DFT results

| Formula | Space group | Case | Theory | Result | experimental value |
|---|---|---|---|---|---|
| Sr2Th2As3P | R-3m | temperature: 300, grain: 50 | r2SCAN+rVV10 | c-axis phonon thermal conductivity κph at T = 300 K (Boltzmann transport equation, r²SCAN meta-GGA) 5.93 W/mK; r²SCAN+vdW ratio κph(50 nm grains)/κph(bulk) at 300 K 45 % | - |
| wurtzite InSb | - | temperature: 300 | r2SCAN+rVV10 | c-axis phonon thermal conductivity κph at T = 300 K (Boltzmann transport equation, r²SCAN meta-GGA) 11.20 W/mK | InSb (F-43m): thermal conductivity 15.5 W/(m K) |
| MgGeO3 ilmenite | - | temperature: 300 | r²SCAN | c-axis phonon thermal conductivity κph at T = 300 K (Boltzmann transport equation, r²SCAN meta-GGA) 14.70 W/mK; r2SCAN isotope effect P = (κ_pure − κ_nat)/κ_nat on the lattice thermal conductivity at 300 K 2.8 % | - |
| Pt2SnSiSe2 | R3 | temperature: 300 | r2SCAN+rVV10 | c-axis phonon thermal conductivity κph at T = 300 K (Boltzmann transport equation, r²SCAN meta-GGA) 10.85 W/mK | - |